crystal & space group & functional & E$_{form}$ [eV per atom] \\
\hline
La$_5$CuIn$_4$ & P4/mmm, no. 123 & r2SCAN meta-GGA & -0.53 \\
Rh$_5$AgZn$_6$ & Immm, no. 71 & r2SCAN meta-GGA & -0.41 \\
Ga$_3$AlBAs$_5$ & R3m, no. 160 & BEEF-vdW & -0.17 \\
lithium vanadium disulfide & P-3m1, no. 164 & r2SCAN meta-GGA & -1.37 \\
Er4PdGa12 & Im-3m & r2SCAN meta-GGA & -0.64 \\
Rb2Sc2HfS6 & C2/m & r2SCAN+rVV10 & -2.01 \\
SrCu2SiS4 & I-42m & DFT (PBEsol) & -0.92 \\
TaNi2Cu & Pmmn & r2SCAN meta-GGA & -0.21 \\